Computed values

SrCeCuSe2S (Cmcm)
functional: r2SCAN+rVV10
net magnetic moment: 0.00 μB/atom

hexagonal Laves phase HfCr2
functional: r²SCAN
net magnetic moment: 0.00 μB/atom